Simulation summary

Ho3O3(AsO4) (C2/m) by r²SCAN => conventional cell volume 1835 Å³, number of atoms in the cell 132, volume per atom 13.90 Å³
MoCu2Au2 (P-3m1) by r²SCAN => conventional cell volume 75.53 Å³, number of formula units Z 1